| crystal | symmetry | functional | result |
|---|---|---|---|
| Ge4 S1 Se1 Te2 | Pm | AM05 | volume of the conventional unit cell 193.8 Å³; number of atoms in the cell 8; volume per atom 24.22 Å³ |
| Al1 Au4 Y5 | P4/mmm | GGA-PBEsol | volume of the conventional unit cell 224.8 Å³; number of formula units Z 1; volume per atom 22.48 Å³ |
| MgScSbO5 | C2/c | r²SCAN+rVV10 | volume of the conventional unit cell 734.7 Å³; number of atoms in the cell 64; volume per atom 11.48 Å³ |
| Cs2HgGeCl6 | Amm2 | PET-OMAD-S (machine-learned potential) | volume of the conventional unit cell (20 atoms) 585.0 Å³; volume per atom 29.25 Å³ |
| Ir2 Ti2 Zn1 | P4/mbm | MACE-MPA-0 (machine-learned potential) | volume of the conventional unit cell 157.3 Å³; number of formula units Z 2 |
| ordered MgSe0.5Te0.5 | I-42d | GGA-PBEsol | volume of the conventional unit cell 472.6 Å³; number of atoms in the cell 16; volume per atom 29.54 Å³ |
| O7 Pb3 Ti2 | I4/mmm | r²SCAN | volume of the conventional unit cell 319.2 Å³; number of atoms in the cell 24 |
| β-Nb2C | - | r²SCAN | volume of the conventional unit cell (9 atoms) 126.5 Å³ |
| B2 O6 S1 | Ibam | r²SCAN | volume of the conventional unit cell 347.0 Å³; number of atoms in the cell 36 |
| C2 Mg1 S1 Sc4 | P-6m2 | r²SCAN | volume of the conventional unit cell (Z = 1) 140.7 Å³ |
| B5 Cr2 | P-3m1 | r²SCAN | volume of the conventional unit cell (Z = 2) 105.6 Å³ |
| Bi2 O7 Ru1 | P-1 | r²SCAN+rVV10 | volume of the conventional unit cell (Z = 8) 1075 Å³; volume per atom 13.44 Å³ |
| O3 Os1 Tl1 | R-3 | r²SCAN | volume of the conventional unit cell (hexagonal axes, Z = 6) 501.6 Å³; volume per atom 16.72 Å³ |
| Fe8 Mo3 Ta1 | P3m1 | r²SCAN | volume of the conventional unit cell 158.2 Å³; number of formula units Z 1 |
| Au1 P1 Sr1 | I-4m2 | r²SCAN | volume of the conventional unit cell (12 atoms) 279.5 Å³ |
| CsSnPBr6 | P312 | TM | volume of the conventional unit cell 355.9 Å³; number of atoms in the cell 9 |